With HSE06, we obtain for holes in LiPrGe (space group P-62m) a peak relaxation-time-normalized power factor at 600 K with S at least 100 μV K⁻¹ in absolute value of 38 ×10¹⁰ W/(m K² s).
With r2SCAN+SOC, we obtain for hole transport in SiAsSe₃ (space group No. 148) a peak relaxation-time-normalized power factor at 300 K of 6.4 ×10¹⁰ W/(m K² s), a peak relaxation-time-normalized power factor at 600 K of 15 ×10¹⁰ W/(m K² s) and a peak relaxation-time-normalized power factor at 900 K of 24 ×10¹⁰ W/(m K² s).